DFT results

Compound, Symmetry, System, Functional, Remark, Result
SrCd2Sn2, P21/m, -, DFT (r2SCAN), -, density of states within about 0.2 eV of the Fermi level 0.185 states/eV per atom
Cd-Nb-Ni compound CdNbNi2, P4/mmm, -, WC, -, density of states within about 0.2 eV of the Fermi level 0.715 states/eV per atom
magnesium yttrium nitride (MgY3N), Pm-3m, -, LDA (VWN), "doubtful: the average over energy may be far from the value at the Fermi level itself, and can even change the other way", density of states within about 0.2 eV of the Fermi level 1.108 states/eV per atom
Mg-Hf-Pt-Zn compound MgHfPtZn, F-43m, -1.5% (001) biaxial strain, DFT-PBEsol, -, "density of states within about 0.2 eV of the Fermi level 0.438 states/eV per atom; mean Fermi velocity 4.197 10⁵ m/s; energy relative to the unstrained cell 2.124 meV/atom; mean in-plane stress, positive in tension -1.457 GPa"